monoclinic V2W3O14 (No. 14)
functional: r2SCAN+U
E_form: -2.21 eV atom⁻¹

FrPaF6 (R-3)
functional: r2SCAN meta-GGA
E_form: -3.85 eV atom⁻¹

hexagonal V4BP3 (No. 194)
functional: r2SCAN meta-GGA
E_form: -0.82 eV atom⁻¹

Cd3Be3S5Te (P3m1)
functional: DFT (PBEsol)
E_form: -0.61 eV atom⁻¹

monoclinic CdZn5STe3Se2 (No. 6)
functional: PET-OMat-S (machine-learned potential)
E_form: -0.56 eV atom⁻¹

tetragonal Ta2Cu2In (No. 139)
functional: DFT (PBEsol)
E_form: 0.16 eV atom⁻¹

cotunnite-type SnCl2 (Pnma)
functional: r2SCAN+rVV10
E_form: -1.22 eV atom⁻¹
experiment: formation enthalpy = -331 kJ/mol, or -1.14 eV/atom (orthorhombic)

triclinic C14H10O4Sn (No. 2)
functional: r2SCAN+rVV10
E_form: -0.23 eV atom⁻¹